Calculated properties

1. Ag(111) on top of LaOBr(001) (matlockite structure): r2SCAN+rVV10 (remark: this method failed a lab check: a work of adhesion's change between two substrates) work of separation 0.370 J/m², work of adhesion (at most twice the metal's surface energy) 0.370 J/m², contact angle 135 degrees
2. CdCu4Ho in F-43m, No. 216: r²SCAN shear modulus 55.2 GPa, Young's modulus 143 GPa, Poisson ratio 0.30, density 9.77 g/cm³, hydrostatic bulk modulus 117 GPa, universal anisotropy index 0.13
3. In3GaS2Se4 in P1: SevenNet-0+D3(BJ) (machine-learned potential) volume 26.4 Å³/atom
4. Sr2MgAg in P4/mmm, Zn substituting for Mg, 1 in 8: GGA-PBEsol density of states within about 0.4 eV of the Fermi level 0.793 states/eV per atom
5. hcp Ag in P63/mmc, +2.25% shear strain between [0001] and [11-20]: HSE lowest optical phonon at the zone centre (negative if imaginary) 68.77 cm⁻¹
6. MgNaSb in P4/nmm, No. 129: r2SCAN + SOC undoped conductivity over relaxation time (600 K) 2.3e-05 ×10¹⁸ per Ω m s, undoped conductivity over relaxation time (900 K) 0.0033 ×10¹⁸ per Ω m s
7. BaPb(SO4)2 in Pmc21: r²SCAN electrons per atom (filled shells, Ba 5p) 6.0, band centre from the valence band top (filled shells, Ba 5p) -9.92 eV, electrons per atom (filled shells, Pb 6s) 2.0, band centre from the valence band top (filled shells, Pb 6s) -4.85 eV, electrons per atom (filled shells, Pb 6p) 0.7, band centre from the valence band top (filled shells, Pb 6p) -3.94 eV
8. Cd5HgSSe5 in R3, No. 146: HSE calculated band gap 1.31 eV
9. cinnabar mercury(II) telluride, F_Te: r2SCAN+rVV10 with HSE06 band edges transition level above valence band (+1/-1) 0.41 eV, transition level below conduction band (+1/-1) 0.54 eV
10. O6SbScSr2 in I4/m, No. 87, Lu_Sr, 1 out of 8: MS0 calculated widest gap near the Fermi level 4.205 eV, calculated gap between filled and empty levels 0.000 eV
11. CsS3 in P-1, No. 2, hole transport: HSE06 + SOC Seebeck coefficient at 300 K (doping 1e+18 per cm³) 630 μV/K, Seebeck coefficient at 300 K (doping 1e+19 per cm³) 432 μV/K, Seebeck coefficient at 300 K (doping 1e+20 per cm³) 234 μV/K
12. Cr5Ir6W in P2/m, No. 10: r²SCAN states at the Fermi level 0.75 per eV per atom
13. Ba3Br8Pb in I4/mmm, No. 139: r2SCAN+rVV10 mean electron mass 0.96 m_e
14. Rh3Ru3Ta2 in Pmmm, No. 47: r²SCAN shear modulus 149 GPa, Young's modulus 382 GPa, Poisson ratio 0.28, density 14 g/cm³, hydrostatic bulk modulus 292 GPa, universal anisotropy index 0.87
15. CuInS2(103) (I-42d)/AgAlS2(103) (I-42d) stack: r2SCAN+rVV10 work of separation 1.71 J/m², shortest distance across 2.27 Å, interface dipole -0.75 eV
16. RhAs/ZnTe(110) stack: r2SCAN with HSE06 band edges (remark: this method failed its lab check) electron barrier 1.14 eV, hole barrier 0.82 eV
17. AgCdInSe3 in Cm, No. 8, v_Ag, in the growth regime where the defect forms most readily: r2SCAN+rVV10 with HSE06 band edges (remark: further charges may be stable) formation energy with Fermi level in mid gap 0.46 eV
18. O6PtRb2Se2 in C2/m, No. 12: HSE calculated band gap 3.65 eV
19. Ga2La3Sn3 in Cmcm, No. 63, (1 1 1) surface, GaSn-terminated, with LaSn beneath: r²SCAN outer atoms move out from slab middle (Sn) -0.16 Å, outer atoms move out from slab middle (Ga) -0.11 Å
20. Ga6LaY2 in P6/mmm, No. 191: r²SCAN wavelength (dip in reflectance) 490 nm, reflectance (dip in reflectance) 42 %
21. Cu2FeIrO4 in P-3m1: HSE sizes of the largest moments within atomic spheres (Fe) 4.07 μB
22. Br6Ca2Sn in P-31m, No. 162, calculated at 300 K: r2SCAN+rVV10 frequency below which heat is carried (50%) 32 cm-1, frequency below which heat is carried (90%) 78 cm-1
23. BaPO3F in P21/c: r²SCAN energy above hull 0.0 meV/atom, cohesive energy 5.59 eV/atom, density 4.34 g/cm³
24. CrN4Ti3 in Pm-3m, No. 221: HSE (remark: doubtful: the cell and its end members may not have kept one structure) energy of mixing from TiN and CrN in the Fm-3m structure 3.826 meV/atom